Calculated properties

ZrNbN2 (R-3m, #166) by r2SCAN => unit cell volume (hexagonal axes) 136.4 Å³, number of formula units Z 3
La5Co19 (R-3m, #166) by r2SCAN => unit cell volume (hexagonal axes) 1097 Å³, number of atoms in the cell 72